crystal; symmetry; experiment; method; result
Br6Cl2GePb3; C2/m, monoclinic; -; r²SCAN+rVV10; "E_above_hull 68 meV per atom; cohesive energy 3.05 eV/atom; density 5.19 g/cc; formation energy with SOC -0.902 eV/atom"
spinel Cr2HgO4; -; density = 7540 kg/m³ (cubic F); r²SCAN+U; "E_above_hull 9 meV per atom; density 7.44 g/cc; formation energy with SOC -1.825 eV/atom"
Cl4Cs3K; Cmmm, orthorhombic; -; r²SCAN+rVV10; "E_above_hull 47 meV per atom; cohesive energy 3.34 eV/atom; density 3.11 g/cc"
LaSbSrTe; R3m, rhombohedral; -; r²SCAN+rVV10; "E_above_hull 66 meV per atom; cohesive energy 4.58 eV/atom; density 5.46 g/cc; formation energy with SOC -1.713 eV/atom"
Cu2CdB2O6; P21/c; -; DFT (r2SCAN); "E_above_hull 31 meV per atom; cohesive energy 5.17 eV/atom; density 4.88 g/cc"
O8Ti3Zn2; P6_3mc, hexagonal; ZnTi1.5O4 (alloy, spinel, Fd-3m): density = 4.52 g/cm³ (X-ray density); DFT (r2SCAN); "E_above_hull 42 meV per atom; cohesive energy 5.84 eV/atom; density 4.72 g/cc"
BC3F5K; P2_1/c, monoclinic; -; DFT (r2SCAN); "E_above_hull 348 meV per atom; cohesive energy 5.28 eV/atom; density 2.38 g/cc"
CdP2Rb2Zn; P-6m2, hexagonal; -; r²SCAN+rVV10; "E_above_hull 41 meV per atom; cohesive energy 2.43 eV/atom; density 4.10 g/cc"
Br4I2OsRb2; Fmmm, orthorhombic; -; r²SCAN+rVV10; "E_above_hull 30 meV per atom; cohesive energy 3.08 eV/atom; density 5.10 g/cc; formation energy with SOC -0.966 eV/atom"
CuAl2Te3I; Cm; -; r²SCAN+rVV10; "E_above_hull 23 meV per atom; cohesive energy 3.42 eV/atom; density 4.87 g/cc; formation energy with SOC -0.470 eV/atom"
K2NaGeF8; P-1; -; DFT (r2SCAN); "E_above_hull 57 meV per atom; cohesive energy 3.83 eV/atom; density 3.14 g/cc"
AuO2Pb; P-1, triclinic; -; DFT (r2SCAN); "E_above_hull 51 meV per atom; cohesive energy 3.70 eV/atom; density 10.45 g/cc; formation energy with SOC -0.658 eV/atom"
BaO5Sr2Ti; Immm, orthorhombic; -; DFT (r2SCAN); "E_above_hull 29 meV per atom; cohesive energy 5.94 eV/atom; density 5.37 g/cc"
Cl6KRb2V; C2/m, monoclinic; -; r²SCAN+U+rVV10; "E_above_hull 20 meV per atom; density 2.73 g/cc"
Fe6O15Ti4; P-1, triclinic; -; r²SCAN+U; "E_above_hull 13 meV per atom; density 4.85 g/cc"
ZnS2O6·6H2O; P-1; -; r²SCAN+rVV10; "E_above_hull 34 meV per atom; cohesive energy 3.79 eV/atom; density 2.01 g/cc"
B2MnO6Zr; R-3, rhombohedral; -; r²SCAN+U; "E_above_hull 9 meV per atom; density 4.21 g/cc"
Li3Mn2S6Ta; C2/m, monoclinic; -; DFT (r2SCAN); "E_above_hull 26 meV per atom; cohesive energy 4.35 eV/atom; density 4.07 g/cc; formation energy with SOC -1.272 eV/atom"
Cl5NiRb2; I4mm, tetragonal; -; r²SCAN+U+rVV10; "E_above_hull 85 meV per atom; density 2.98 g/cc"
AlFO3Sr2; P4/nmm, tetragonal; -; DFT (r2SCAN); "E_above_hull 17 meV per atom; cohesive energy 5.80 eV/atom; density 4.88 g/cc"
CrFe2Mn3O24P6; P1, triclinic; -; r²SCAN+U; "E_above_hull 73 meV per atom; density 3.51 g/cc"
Ag2NiTi2Se6; P-31m; -; DFT (r2SCAN); "E_above_hull 52 meV per atom; cohesive energy 3.93 eV/atom; density 6.08 g/cc"
AuF5Zn; P-1, triclinic; -; DFT (r2SCAN); "E_above_hull 11 meV per atom; cohesive energy 3.11 eV/atom; density 6.09 g/cc; formation energy with SOC -1.804 eV/atom"
AsP3; Cm, monoclinic; -; r²SCAN+rVV10; "E_above_hull 29 meV per atom; cohesive energy 3.40 eV/atom; density 3.37 g/cc"